DFT results

Formula, Symmetry, Functional, Volume of the unit cell [Å³], Number of formula units Z, Volume per atom [Å³]
YAg2, "I4/mmm, No. 139", r2SCAN0, 127.4, 2, 21.23